LiBF4 (I41/amd)
functional: DFT (r2SCAN)
strongest Raman line above 50 cm⁻¹: 782 cm⁻¹
scattering efficiency of the strongest Raman line above 50 cm⁻¹: 12.1 10⁻⁹ per cm and steradian
scattering efficiency of all the Raman lines above 50 cm⁻¹, longitudinal ones aside: 20.5 10⁻⁹ per cm and steradian
share of the strongest Raman line in the spectrum's area: 59 %
highest vibration at Γ, without the longitudinal shift: 1094 cm⁻¹

SrNa2Se2 (P-3m1, trigonal)
functional: DFT (PBEsol)
strongest Raman line above 50 cm⁻¹: 130 cm⁻¹
scattering efficiency of the strongest Raman line above 50 cm⁻¹: 87.1 10⁻⁹ per cm and steradian
scattering efficiency of all the Raman lines above 50 cm⁻¹, longitudinal ones aside: 218.5 10⁻⁹ per cm and steradian
share of the strongest Raman line in the spectrum's area: 40 %
highest vibration at Γ, without the longitudinal shift: 191 cm⁻¹